Simulation summary

Tm₂Ni₁₂P₇ [P6̄] by DFT-r2SCAN => unit-cell volume (21 atoms) 252.6 Å³
LaPb2NbO6 [Pmm2] by SevenNet-l3i5 (machine-learned potential) => unit-cell volume (10 atoms) 182.6 Å³
CdTe [P42/mnm] by r2SCANh => unit-cell volume (8 atoms) 295.4 Å³
Zn4SnSe4Te [R3m] by DFT-PBE => unit-cell volume (hexagonal axes) 920.1 Å³, number of atoms in the cell 30
TlScO2 [Ima2] by SevenNet-l3i5+D3(BJ) (machine-learned potential) => unit-cell volume 290.5 Å³, number of atoms in the cell 16, volume per atom 18.16 Å³
LiSrYS₃ [Pnma] by DFT-r2SCAN => unit-cell volume 537.1 Å³, number of formula units Z 4, volume per atom 22.38 Å³
Hg₂Zn₃S₅ [R3m] by DFT-r2SCAN => unit-cell volume (hexagonal axes) 659.2 Å³, number of formula units Z 3
Ba2Sr5Ca [Pbam] by DFT-r2SCAN => unit-cell volume (16 atoms) 914.6 Å³, volume per atom 57.16 Å³
rutile GeO2 [P42/mnm] by DFT-PBEsol => unit-cell volume (Z = 2) 56.64 Å³, volume per atom 9.441 Å³
LaAg₂Al₂ [I4/mmm] by DFT-r2SCAN => unit-cell volume 214.7 Å³, number of formula units Z 2
ordered In₀.₈Al₀.₂N [I4̄m2] by PET-OMat-S (machine-learned potential) => unit-cell volume (20 atoms) 296.8 Å³, volume per atom 14.84 Å³
Li₂PdH₄ [I4/mmm] by DFT-r2SCAN => unit-cell volume (14 atoms) 131.5 Å³